Ga3Ir2NiZr3 (space group P-62m) by r2SCAN -> mean interband ε2 from 800 to 2500 nm 30
FeNNi2Pt (space group P4/mmm) by r2SCAN -> mean interband ε2 from 800 to 2500 nm 37
Hf3Ni2PtZn3 (space group P-62m) by r2SCAN -> mean interband ε2 from 800 to 2500 nm 35
Ga2Pd7Pt2 (space group Imm2) by r2SCAN -> mean interband ε2 from 800 to 2500 nm 58
RhSc6Sn2 (space group P-62m) by r2SCAN -> mean interband ε2 from 800 to 2500 nm 30
Au4Ba2GeSb3 (space group P-4m2) by r²SCAN+rVV10 -> mean interband ε2 from 800 to 2500 nm 27
AgGe2Sr2 (space group C2/m) by r2SCAN -> mean interband ε2 from 800 to 2500 nm 10
AuCaNSr2 (space group P4/mmm) by r²SCAN+rVV10 -> mean interband ε2 from 800 to 2500 nm 15